{"formula": "La3Ni2Al3", "sg": "Cmcm", "xc": "DFT-r2SCAN", "unscreened plasma energy of free electrons [eV]": 2.85, "least unscreened plasma energy over polarisations [eV]": 2.30, "lowest plasmon [eV]": 12.78, "plasmonic quality −ε1/ε2 at 633 nm": 0.25, "sunlight absorbed by an opaque piece [%]": 38, "daylight through a 10 nm film [%]": 24}
{"formula": "Y2Rh3Ge5(110) slab", "sg": "Ibam", "case": "RhGe termination above 2 Ge and, on the other side, Y termination above Rh", "xc": "DFT-r2SCAN", "mean surface energy [J/m²]": 1.45, "mean tensile surface stress averaged over directions [N/m]": 2.2}
{"formula": "Cu5Ag", "sg": "P-6m2", "xc": "HISS", "theoretical band gap [eV]": 0.00}
{"formula": "Pd3Ag2Sb2", "sg": "R-3m", "xc": "DFT-r2SCAN", "states at the Fermi level per eV per atom of its element (Pd 4d)": 0.17, "states at the Fermi level per eV per atom of its element (Ag 4d)": 0.023, "states at the Fermi level per eV per atom of its element (Sb 5s)": 0.052, "states at the Fermi level per eV per atom of its element (Sb 5p)": 0.26}
{"formula": "AgTaWO6", "sg": "R3", "xc": "r2SCAN+rVV10", "formation energy [eV per atom]": -2.28}
{"formula": "InAsS3", "sg": "Pnma", "case": "Bi substituting for As, 1 in 8", "xc": "HSE06+D3(BJ)", "theoretical widest gap near the Fermi level [eV]": 1.571, "theoretical gap between filled and empty levels [eV]": 1.571}
{"formula": "CaBi2O4", "sg": "R-3m", "xc": "r2SCAN+rVV10 shifted to the HSE06 gap", "refractive index at long wavelengths": 2.14, "electronic permittivity": 4.60, "refractive index at 589 nm": 2.24, "birefringence at long wavelengths": 0.091, "birefringence at 589 nm": 0.114, "Abbe number": 15}
{"formula": "AuSn", "sg": "P6/mmm", "case": "on the lattice of CuSn", "observed": "unstrained AuSn (B8_1, P63/mmc): band gap 0 eV (a metal, no gap)", "xc": "HSE03", "theoretical band gap [eV]": 0.00}
{"formula": "InGaAs2", "sg": "P-4m2", "case": "Ca migration by the interstitial mechanism, ordered zinc-blende, charge +2", "xc": "DFT-r2SCAN", "migration barrier (within the (0 0 1) plane) [eV]": 1.24, "upper bound on the migration barrier (in all three dimensions) [eV]": 1.38}
{"formula": "LaGa4", "sg": "I4/mmm", "xc": "DFT-r2SCAN", "resistivity from phonons at 300 K (in the basal plane) [μΩ cm]": 19.26, "resistivity from phonons at 300 K (along c) [μΩ cm]": 67.67, "electron-phonon coupling constant λ": 0.527, "electrons' mean free path at 300 K [nm]": 7.022}
{"formula": "MnPd4Pt4", "sg": "I4/mmm", "xc": "r2SCAN+SOC", "spin magnetisation [T]": 0.55}
{"formula": "Y6Rh2AsTe3", "sg": "C2/m", "xc": "r2SCAN+rVV10", "width of hyperbolic range [eV]": 0.00, "mean interband ε2 from 800 to 2500 nm": 12}
{"formula": "AuBi2Sb2", "sg": "C2/m", "xc": "r2SCAN+rVV10", "theoretical band gap [eV]": 0.00}
{"formula": "Na3NpO4", "sg": "Fmmm", "xc": "DFT-r2SCAN", "elastic constant (C11) [GPa]": 150, "elastic constant (C12) [GPa]": 41.0, "elastic constant (C13) [GPa]": 61.5, "elastic constant (C22) [GPa]": 88.0, "elastic constant (C23) [GPa]": 36.2, "elastic constant (C33) [GPa]": 181}
{"formula": "SrMnCr2O8", "sg": "P-3m1", "xc": "r2SCAN+SOC", "orbital moments (spins along c, Mn) [μB]": -0.002, "orbital moments (spins along c, Cr) [μB]": -0.003, "orbital moments (spins along a, Mn) [μB]": -0.003, "orbital moments (spins along a, Cr) [μB]": -0.001}
{"formula": "Cu4SiP8", "sg": "I4_1/a", "case": "positive charge carriers (holes)", "xc": "r2SCAN+SOC", "remark": "The undoped crystal's own electrons and holes change the coefficient by 10 μV/K or more up to 10¹⁸ per cm³ at 900 K, and the second set's often at heavier doping and lower temperature too. Those values hang on the gap, and on giving electrons and holes the same relaxation time. r2SCAN usually makes a gap too narrow. HSE06 gives these bands a gap of 1.91 eV", "Seebeck coefficient at 600 K (doping 1e+18 per cm³) [μV/K]": 714, "Seebeck coefficient at 600 K (doping 1e+19 per cm³) [μV/K]": 516, "Seebeck coefficient at 600 K (doping 1e+20 per cm³) [μV/K]": 318, "Seebeck coefficient at 600 K (doping 1e+21 per cm³) [μV/K]": 129}
{"formula": "CsMgPuS3", "sg": "Cmcm", "xc": "r2SCAN+rVV10 shifted to the HSE06 gap", "onset of direct absorption at 1 per μm [eV]": 3.33, "theoretical onset above band gap [eV]": 0.19, "onset of direct absorption at 10 per μm [eV]": 4.48, "direct absorption at 589 nm [per μm]": 0.00, "efficiency of an ideal solar cell 0.5 μm thick by direct absorption [%]": 0.9}
{"formula": "Zr2NiAs2", "sg": "P6_3/mmc", "xc": "r2SCAN+SOC", "remark": "The undoped crystal's own electrons and holes change the coefficient by 10 μV/K or more up to 10²¹ per cm³ at 300 K, up to 10²¹ at 600 K and up to 10²¹ at 900 K, and the second set's often at heavier doping and lower temperature too. Those values, of which some even have their sign reversed, hang on the overlap, and on giving electrons and holes the same relaxation time. r2SCAN can close a real gap. HSE06 gives these bands no gap", "undoped Seebeck coefficient (300 K) [μV/K]": -16, "undoped Seebeck coefficient (600 K) [μV/K]": -31, "undoped Seebeck coefficient (900 K) [μV/K]": -37}
{"formula": "lanthanum tungsten nitride", "sg": "P4/mbm", "xc": "DFT-r2SCAN", "states at Fermi level with spin-orbit coupling [per eV per atom]": 0.19, "cohesive energy with spin-orbit coupling [eV/atom]": 6.32}
{"formula": "YGaTeO6", "sg": "P-31c", "xc": "DFT-r2SCAN", "distance to the next valence band [eV]": 0.00}
{"formula": "ScFe4P2", "sg": "P4_2/mnm", "xc": "DFT-r2SCAN", "colour CIELAB (L*)": 75, "colour CIELAB (a*)": 4, "colour CIELAB (b*)": -1, "colour CIELAB (C*)": 4}
{"formula": "GdPt4In", "sg": "F-43m", "xc": "DFT-r2SCAN", "absorption of a small sphere in water (400 to 700 nm) [μm²/μm³]": 12, "absorption of a small sphere in water (700 to 1350 nm) [μm²/μm³]": 4.5}
{"formula": "NaMnSi2O6 pyroxene", "xc": "r2SCAN+U", "electron density of states mass [m_e]": 1.6, "effective density of conduction states at 300 K [per cm³]": 5.2e+19, "distance to the next conduction band of its spin [eV]": 0.00, "distance to the conduction bottom of the other spin [eV]": 2.23, "hole mass [m_e]": 6.0, "hole density of states mass [m_e]": 5.7}
{"formula": "Sr2AuCu", "sg": "Amm2", "xc": "DFT (LDA)", "density of states within about 0.2 eV of the Fermi level [states/eV per atom]": 0.549, "mean Fermi velocity [10⁵ m/s]": 5.091}
{"formula": "P-4m2 CdZnTe2(112) [zincblende (110)] on F-43m ZnTe(110)", "xc": "DFT-HSE06", "remark": "not checked against measurements", "valence offset (film less substrate) [eV]": 0.03, "conduction offset (film less substrate) [eV]": -0.47}
{"formula": "Mn5Ir4", "sg": "I4/mmm", "case": "at 6 GPa", "xc": "vdW-DF-cx", "remark": "not the ground state; doubtful: the run may have ended in a false, metastable or unconverged electronic or spin state", "density of states within about 0.2 eV of the Fermi level [states/eV per atom]": 1.219, "spin polarisation near the Fermi level [%]": 6.43, "largest spin moment on one atom [μB]": 2.074}
{"formula": "LuSc5WN8", "sg": "Immm", "xc": "DFT-r2SCAN", "formation energy [eV per atom]": -1.77}
{"formula": "KCuVBr5", "sg": "C2/c", "xc": "r2SCAN+U+rVV10", "net magnetic moment [μB per atom]": 0.25}
{"formula": "Ni3GeS", "sg": "Pnma", "xc": "r2SCAN+rVV10", "bulk modulus [GPa]": 131}
{"formula": "europium(III) vanadate", "sg": "I4_1/amd", "xc": "DFT-r2SCAN", "volume [Å³ per atom]": 13.9}
{"formula": "MgGeAs2", "sg": "I-42d", "case": "Li on Mg's site", "xc": "r2SCAN with HSE06 band edges", "transition level above valence band (0/-1) [eV]": 0.03, "transition level below conduction band (0/-1) [eV]": 1.48}
{"formula": "BaY2Zn6", "sg": "P6/mmm", "xc": "DFT-r2SCAN", "shear modulus [GPa]": 26.2, "Young's modulus [GPa]": 67.9, "Poisson ratio": 0.29, "density [g/cm³]": 5.96, "hydrostatic bulk modulus [GPa]": 52.7, "universal anisotropy index": 0.39}